Calculations on Sc4BiP3 in P63/mmc with r²SCAN yield a real relative permittivity (n² − k²) at 633 nm of 6.9 and an optical dielectric constant (imaginary part, 633 nm) of 15.
Calculations on TmCsTe₂ in R3̄m, rhombohedral with MACE-MPA-0 (machine-learned potential) yield a formation energy per atom of -1.39 eV per atom.
Measurements on unstrained ZnTe (cubic, F-43m) find a density of 5.72 g/cm³ (298 K). Measurements on unstrained ZnTe (hexagonal high-temperature form, P63mc) find a = 4.31, c = 7.09 Å (high-temperature form, above 430 C). Calculations on hexagonal zinc telluride in P6₃mc, hexagonal (ε_[112̄0] = +2%, uniaxial) with HSE06 yield a length of lattice vector a of 4.332 Å, a lattice constant c of 7.105 Å, a D_calc of 5.477 g/cm^3, a mean nearest-neighbor separation of 2.659 Å, a shortest Te–neighbor distance in the first coordination shell of 2.659 Å and a longest center-to-vertex distance in the Te coordination polyhedron of 2.675 Å.
With r²SCAN, we obtain for PtPb₄ deposited on Cd₂SeTe(001) a specific interfacial energy of 0.33 J/m^2.
With TASK, we obtain for Ba₂TlNbO₆ in R3̄, rhombohedral (ε_[0001] = +1.6%, uniaxial) a theoretical band gap Eg of 2.93 eV.
Calculations on In₂NpBr₆ in P2₁/c, monoclinic with r²SCAN+rVV10 yield an on-site magnetic moment m_Np of 2.98 Bohr magnetons.
With r²SCAN, we obtain for the point defect Si_O in glassy Hf₁₈.₁₈N₁₈.₁₈O₄₅.₄₅Si₁₈.₁₈ (mean of the individual site values) (remark: the same calculation in HSE06 failed its lab check in oxides; a learned potential made the glass) a (0/-2) thermodynamic transition level above the valence band edge of 2.83 eV and a (+2/-1) thermodynamic transition level above the valence band edge of 2.26 eV.
Calculations on Pd₄Pt₃Ga in C2/m, monoclinic with r²SCAN yield a number of electrons in occupied 4p states per Ga atom of 2.1 and a centroid of the occupied Ga 4p PDOS (EF = 0) of -4.13 eV.
Calculations on Ca₂YPaN₄ in P2/m, monoclinic with r²SCAN yield a number of electrons in occupied 4d states per Y atom of 1.5, a DOS-weighted average of E − E_VBM over occupied Y 4d states of -1.83 eV, a number of electrons in occupied 6d states per Pa atom of 2.0, a DOS-weighted average of E − E_VBM over occupied Pa 6d states of -2.33 eV, a number of electrons in occupied 5f states per Pa atom of 1.6 and a DOS-weighted average of E − E_VBM over occupied Pa 5f states of -1.20 eV.
Calculations on Ca₃AgO in Pm3̄m, cubic with r²SCAN (remark: metallic, and in good metals electrons carry most of the heat) yield a ratio of bulk modulus to shear modulus of 1.85, a longitudinal sound velocity of 4.99 km/s, a shear sound velocity of 2.79 km/s, a Debye sound velocity vD of 3.11 km/s, a Debye characteristic temperature of 329 K and a lower limit of lattice thermal conductivity of 0.74 W m⁻¹ K⁻¹.
With r²SCAN with HSE06 band edges, we obtain for the point defect V_Sr in Sr₂TeF₂ in I4/mmm, tetragonal (remark: further charges may be stable) a (-1/-2) thermodynamic transition level above the valence band edge of 0.82 eV and a (-1/-2) thermodynamic transition level below the conduction band edge of 2.30 eV.
With HSE06, we obtain for AcNp2O8 in C2/m a theoretical band gap Eg of 0.36 eV.
Calculations on Ca₃Y₂Si₃O₁₂ in Ia3̄d, cubic with r²SCAN yield a ΔE_hull of 19 meV per atom, a crystal binding energy relative to isolated atoms of 6.56 eV per atom and a D_calc of 3.86 g/cm^3.
Calculations on LiIrF₆ in R3̄, rhombohedral with r²SCAN yield an in-plane electron effective mass m*ab of 38 m_0 and an electron m* (∥ c) of 27 m_0.
Calculations on Al₂B₂N₃As (010) in Cm, monoclinic (film thickness 4.0 Å) with HSE06 (remark: doubtful: it includes the strain energy of another functional's geometry) yield a surface energy of 1.02 J/m^2.
Calculations on KZn(HSO₄)(SO₄)·2H₂O in P1, triclinic with r²SCAN with spin–orbit coupling yield a spin splitting of the valence band of 0.00 meV and a conduction-band spin splitting of 0.00 meV.